Computed values

Q: What does r2SCAN meta-GGA give for orthorhombic Cr2MnC [Cmcm, #63]?
A: The compression modulus is 149 GPa.

Q: What does r2SCAN meta-GGA give for trigonal scandium tellurate [P321, #150]?
A: The compression modulus is 168 GPa.

Q: What does r2SCAN meta-GGA give for HfPd2 [I4/mmm]?
A: The compression modulus is 172 GPa.

Q: What does r2SCAN meta-GGA give for La2Ni3ZnGe4 [P-4m2]?
A: The compression modulus is 112 GPa.

Task: estimate the r2SCAN meta-GGA result for hexagonal Y3Mg3CuSi2 [P-62m, #189].
Answer: compression modulus 74 GPa

Task: estimate the GGA-PBEsol result for tetragonal Pd5AgTe [P4/mmm, #123].
Answer: compression modulus 157 GPa

Q: What does r2SCAN+U give for Sr4Cu2O7 [C2/m]?
A: The compression modulus is 87 GPa.

Q: What does r2SCAN+U give for rhombohedral ScVO3 [R-3, #148]?
A: The compression modulus is 203 GPa.